Computed values

DFT-r2SCAN gives GdAlSi2 (P-3m1) a volume of the unit cell (Z = 2) of 159.1 Å³.

DFT-HSE06 gives NaBi2NbO6 (P21/c) a cell volume V of 276.8 Å³ and a number of atoms in the cell of 20.

rev-vdW-DF2 gives ZnGeIn2O5 (P3m1) a volume of the unit cell (9 atoms) of 115.9 Å³.

SevenNet-l3i5+D3(BJ) (machine-learned potential) gives PbO2 (I4/m) a unit-cell volume of 428.6 Å³, a number of formula units Z of 8 and a volume per atom of 17.86 Å³.

DFT-r2SCAN predicts that FeNi2Zn (I4/mmm) has a volume of the conventional unit cell of 91.60 Å³ and a number of formula units Z of 2.

BEEF-vdW predicts that InBAs2 (R3m) has a conventional cell volume (hexagonal axes, 24 atoms) of 519.0 Å³ and a volume per atom of 21.63 Å³.

DFT-HSE06 predicts that CdZn2S3 (P31m) has a volume of the conventional unit cell (12 atoms) of 260.6 Å³.

DFT-r2SCAN gives MoAu2Cu (P4/mmm) a conventional cell volume of 61.37 Å³, a number of formula units Z of 1 and a volume per atom of 15.34 Å³.

PET-MAD-S 1.6 (machine-learned potential) predicts that Pt8In (I4/mmm) has a unit cell volume of 283.3 Å³, a number of formula units Z of 2 and a volume per atom of 15.74 Å³.

PET-OMAD-S (machine-learned potential) predicts that Ca3MgO4 (Pm-3m) has a conventional cell volume of 101.3 Å³, a number of formula units Z of 1 and a volume per atom of 12.67 Å³.

CHGNet 0.3.0 (machine-learned potential) predicts that IrAg7 (Fm-3m) has a unit cell volume (32 atoms) of 555.3 Å³ and a volume per atom of 17.35 Å³.

DFT-r2SCAN predicts that AuTaF6 (P42/mcm) has a unit cell volume (16 atoms) of 241.5 Å³ and a volume per atom of 15.09 Å³.

MACE-MPA-0 (machine-learned potential) predicts that La2TiScO6 (P4/mmm) has a volume of the unit cell (Z = 1) of 128.7 Å³.

DFT-r2SCAN gives BaTaPN4 (I-4) a volume of the conventional unit cell of 248.5 Å³ and a number of atoms in the cell of 14.

r2SCAN+U predicts that Ca3MgFe4(CO3)10 (P1) has a cell volume V of 521.3 Å³ and a number of formula units Z of 1.

DFT-r2SCAN predicts that Ca2BeSi2O7 (P-421m) has a unit cell volume of 273.8 Å³ and a number of atoms in the cell of 24.